Simulation summary

Crystal  Symmetry  Case  Theory  Remark  Result
Bi2Sr6NS  Fm-3m  -  r²SCAN+rVV10  -  NN Sr–N separation 2.55 angstrom; NN Sr–S separation 2.86 angstrom; NN Sr–Bi separation 3.83 angstrom
UY3Rb4Te8  R-3m  -  r²SCAN+rVV10  -  ⟨q_Bader⟩(Rb) 0.78 e; ⟨q_Bader⟩(Y) 1.89 e; ⟨q_Bader⟩(U) 1.72 e; ⟨q_Bader⟩(Te) -1.31 e
RbLi6IrO6  R-3m  -  r²SCAN  -  m_e* (∥ ab) 15 m_0; m_e* along c 12 m_0
IrRhS3  R-3  temperature: 300, grain: 20  Boltzmann equation in r²SCAN+rVV10  -  BTE-calculated mean phonon thermal conductivity κ_ph at 300 K using the r²SCAN functional 24.45 W/(m·K); r2SCAN BTE phonon thermal conductivity κ_ph in the direction of poorest heat conduction at 300 K 24.35 W/(m·K); max/min LTC anisotropy at 300 K (DFT-r2SCAN + BTE) 1.01; average frequency-normalised phonon linewidth at 300 K (Boltzmann transport, r2SCAN) 0.34 %; off-diagonal share of the lattice thermal conductivity at 300 K from r2SCAN Boltzmann transport 0.34 %; direction-averaged κ_L (r2SCAN, phonon BTE, 300 K, grain size 20 nm) 4.32 W/(m·K)
Sn2PdMgBa  I-4m2  -  r²SCAN  -  N(E_F) 0.39 per eV per atom
Al6NaRb2F21  C2  sodium-site neodymium (Nd_Na)  HSE06  further charges may be stable; By its imaginary polar vibration the perfect crystal would distort at 0 K, and these numbers are for the undistorted form; 4f levels left out  double donor level (+2/+1) above E_v 7.73 eV; double donor level (+2/+1) below E_c 1.84 eV
WTi6N8  Fm-3m  (100) slab  r²SCAN  -  surface energy γ 1.22 J m⁻²
ZnMgTe2  I-42d  (110) biaxial strain, ε_∥ = +1%, ε_⊥ = 0  HSE06  -  lowest optical phonon frequency at Γ (imaginary shown as negative) 59.19 cm⁻¹